First-principles data

Crystal, Space group, System, Method, Remark, max. power factor/τ (T = 300 K) [×10¹⁰ W/(m K² s)], max. power factor/τ (T = 600 K) [×10¹⁰ W/(m K² s)], max. power factor/τ (T = 900 K) [×10¹⁰ W/(m K² s)]
Ba₄RhSbO₈, "Cmmm, #65", electrons in the conduction band, r2SCAN+SOC, "The undoped crystal's own electrons and holes change the coefficient by 10 μV/K or more up to 10¹⁹ per cm³ at 600 K and up to 10¹⁹ at 900 K, and the second set's often at heavier doping and lower temperature too. Those values hang on the gap, and on giving electrons and holes the same relaxation time. r2SCAN usually makes a gap too narrow. HSE06 gives these bands a gap of 1.84 eV", 9.2, 18, 27